[DFT-PBEsol] Cu2O (dicopper oxide) (space group Pn-3m): unit cell volume (6 atoms) = 75.33 Å³
[DFT-r2SCAN] ScHS (space group P63/mmc): unit cell volume = 75.54 Å³, number of atoms in the cell = 6
[MACE-MPA-0 (machine-learned potential)] Lu2PdZnO6 (space group R-3): unit cell volume (hexagonal axes, Z = 3) = 367.4 Å³
[HSEsol] Y2TeH4 (space group R-3m): unit cell volume (hexagonal axes) = 279.8 Å³, number of atoms in the cell = 21, volume per atom = 13.32 Å³
[PET-MAD-S 1.6+D3(BJ) (machine-learned potential)] zinc-blende GaN (space group F-43m): unit cell volume = 90.16 Å³, number of atoms in the cell = 8
[HSEsol] vacancy-ordered layered perovskite caesium bismuth bromide: unit cell volume = 535.4 Å³, number of atoms in the cell = 14
[r2SCAN+rVV10] Ba5SbP2 (space group I4/mcm): unit cell volume = 1200 Å³, number of formula units Z = 4
[LAK] LaB6 (space group Pm-3m): unit cell volume (Z = 1) = 72.52 Å³